Compound	Symmetry	Functional	Remark	Result
monoclinic Fe2OF4	P21/c	r²SCAN+U	-	volume 11.8 Å³ per atom
orthorhombic HfGa	Pbcm	r2SCAN	-	colour CIELAB (L*) 77; colour CIELAB (a*) 1; colour CIELAB (b*) 3; colour CIELAB (C*) 4
KNaPtP2	Cmcm	r2SCAN	-	electron mass (along c) 0.073 m_e; electron mass (along b) 0.57 m_e; electron mass (along a) 0.84 m_e
monoclinic TiS3 (titanium trisulphide)	P21/m	vdW-DF3-opt2	-	energy of formation -1.10 eV per atom
trigonal Ce6InO12	P-3m1	r2SCAN	-	energy of formation -3.44 eV per atom
Cu6NbVSe8	P-42m	r2SCAN	-	electronic permittivity 7.33; ionic permittivity 0.34; refractive index 2.71; birefringence 0.004; reflectance below the gap 0.212; electronic polarisability 57.6 Å³ per formula unit
orthorhombic TaNbCo4	Cmc21	r2SCAN	doubtful	volume 13.0 Å³ per atom
Fm-3m BaTe(100) on Pa-3 PtP2(100)	-	r²SCAN+rVV10	-	work of separation 0.726 J/m²; shortest distance across 2.56 Å; interface dipole -1.99 eV